DFT results

V2Ni3Pd2 (space group C2/m); r²SCAN; energy above hull 71 meV/atom; cohesive energy 4.69 eV/atom; states at Fermi level 0.68 per eV per atom; unenhanced Sommerfeld coefficient 11.20 mJ/(mol K²); density 9.39 g/cm³
Mg8Ag6Sn (space group R-3); r²SCAN; energy above hull 115 meV/atom; cohesive energy 2.38 eV/atom; states at Fermi level 0.36 per eV per atom; unenhanced Sommerfeld coefficient 12.6 mJ/(mol K²); density 5.07 g/cm³; formation energy with spin-orbit coupling -0.107 eV/atom
Sc2V4Fe3C3 (space group C2/c); r²SCAN; energy above hull 16 meV/atom; cohesive energy 5.74 eV/atom; states at Fermi level 0.54 per eV per atom; unenhanced Sommerfeld coefficient 15.2 mJ/(mol K²); density 5.63 g/cm³
Fr2Au2Tl (space group C2/c); r²SCAN; energy above hull 40 meV/atom; states at Fermi level 0.33 per eV per atom; unenhanced Sommerfeld coefficient 3.90 mJ/(mol K²); density 9.14 g/cm³; formation energy with spin-orbit coupling -0.214 eV/atom
Zr10BSb6 (space group P-31m); r²SCAN; energy above hull 0.0 meV/atom; cohesive energy 5.47 eV/atom; states at Fermi level 0.51 per eV per atom; unenhanced Sommerfeld coefficient 20.4 mJ/(mol K²); density 7.63 g/cm³; formation energy with spin-orbit coupling -0.864 eV/atom
K2UPuTe4 (space group P2/m); r2SCAN+rVV10; energy above hull 0.0 meV/atom; cohesive energy 4.06 eV/atom; states at Fermi level 0.27 per eV per atom; unenhanced Sommerfeld coefficient 5.12 mJ/(mol K²); density 6.06 g/cm³; formation energy with spin-orbit coupling -1.329 eV/atom
K3Li2TlF9 (space group P-3m1); r²SCAN; energy above hull 59 meV/atom; cohesive energy 3.63 eV/atom; states at Fermi level 0.49 per eV per atom; unenhanced Sommerfeld coefficient 17.4 mJ/(mol K²); density 4.02 g/cm³; formation energy with spin-orbit coupling -2.573 eV/atom
Y2Pt3Al (space group P63/mmc); r²SCAN; energy above hull 49 meV/atom; cohesive energy 6.07 eV/atom; states at Fermi level 0.45 per eV per atom; unenhanced Sommerfeld coefficient 6.42 mJ/(mol K²); density 11.85 g/cm³; formation energy with spin-orbit coupling -1.240 eV/atom